Simulation summary

When AuIn<sub>3</sub>Ir<sub>2</sub>Y<sub>3</sub> (P-62m, no. 189) is calculated with r2SCAN, the plasma frequency is 3.94 eV, the rms Fermi velocity is 4.20 ×10⁵ m/s, the resistivity times mean free path is 15.1 ×10⁻¹⁶ Ω m², the lowest plasma frequency is 3.19 eV, the highest plasma frequency is 5.13 eV and the resistivity times mean free path along best axis is 10.3 ×10⁻¹⁶ Ω m².
When CGe<sub>2</sub>ScY<sub>3</sub> (Immm, no. 71) is calculated with r2SCAN, the states at the Fermi level is 0.068 per eV per atom.
When S vacancy in Ga5As3S3 (Pmm2) (site 1b at 0 0.5 0.8) is calculated with r²SCAN with HSE06 band edges, the zero phonon line (hole capture at charge -1) is 1.43 eV, the relaxation energy (hole capture at charge -1) is 0.20 eV, the mean phonon energy (hole capture at charge -1) is 30 meV, the lower bound on the Huang Rhys factor (hole capture at charge -1) is 6.6, the classical barrier to nonradiative capture (hole capture at charge -1) is 1.95 eV and the emission peak if radiative (hole capture at charge -1) is 1.24 eV.
We ran strained cells' levels (r²SCAN, without spin-orbit coupling) on Bi<sub>2</sub>Ca<sub>3</sub>Te<sub>6</sub> (R-3m, no. 166) and found that its holes' deformation potential is 3.9 eV.